| crystal | symmetry | method | result |
|---|---|---|---|
| perovskite praseodymium scandate | - | r2SCAN0 | unit cell volume (Z = 4) 259.8 Å³ |
| Sc2Fe5SiB2 | Pbam | r2SCAN meta-GGA | volume of the conventional unit cell (20 atoms) 227.6 Å³ |